{"formula": "MnGa2SO3", "sg": "P1", "xc": "hybrid DFT (HSE06)", "remark": "not the ground state", "volume of the unit cell (Z = 1) [Å³]": 107.6, "volume per atom [Å³]": 15.37}
{"formula": "In2Sc2BN5", "sg": "R3m", "xc": "DFT (r2SCAN)", "volume of the unit cell (hexagonal axes) [Å³]": 323.1, "number of formula units Z": 3, "volume per atom [Å³]": 10.77}
{"formula": "K4Mo2O6S2·3H2O", "sg": "C2/c", "xc": "DFT (r2SCAN)", "volume of the unit cell [Å³]": 1504, "number of formula units Z": 4}
{"formula": "Ga2Rh2La", "sg": "P4/nmm", "xc": "DFT (r2SCAN)", "volume of the unit cell (10 atoms) [Å³]": 188.2}
{"formula": "C7P2O3", "sg": "P3", "xc": "r2SCAN+rVV10", "volume of the unit cell (24 atoms) [Å³]": 342.5}
{"formula": "Na2TiWO6", "sg": "R3", "xc": "SevenNet-l3i5 (machine-learned potential)", "volume of the unit cell (hexagonal axes) [Å³]": 349.3, "number of formula units Z": 3, "volume per atom [Å³]": 11.64}
{"formula": "Ni2GeSi", "sg": "Pmn21", "xc": "MS0", "volume of the unit cell (8 atoms) [Å³]": 98.78}
{"formula": "CaSrHf2O6", "sg": "P4/mmm", "xc": "MACE-MPA-0 (machine-learned potential)", "volume of the unit cell [Å³]": 140.0, "number of formula units Z": 1}
{"formula": "Al2Cd2Te5", "sg": "C2", "xc": "r2SCAN+rVV10", "volume of the unit cell (18 atoms) [Å³]": 589.5}
{"formula": "NiMn3Y2Ge4", "sg": "C222", "xc": "PET-OMat-S (machine-learned potential)", "volume of the unit cell [Å³]": 335.2, "number of formula units Z": 2}
{"formula": "Ta2ZrN", "sg": "P4/nmm", "xc": "hybrid DFT (HSE06)", "volume of the unit cell (8 atoms) [Å³]": 122.8}
{"formula": "AgMnRhF6", "sg": "P42nm", "xc": "PBE+U", "volume of the unit cell [Å³]": 260.8, "number of atoms in the cell": 18}